r2SCAN + spin-orbit coupling run on hexagonal K3Ta3O6(BO3)2 (No. 189), positive charge carriers (holes) (remark: The holes are so heavy that they may hop rather than move in bands, which the calculation assumes) finished: Seebeck coefficient at 300 K (doping 1e+18 per cm³) = 764 μV/K, Seebeck coefficient at 300 K (doping 1e+19 per cm³) = 566 μV/K, Seebeck coefficient at 300 K (doping 1e+20 per cm³) = 367 μV/K, Seebeck coefficient at 300 K (doping 1e+21 per cm³) = 164 μV/K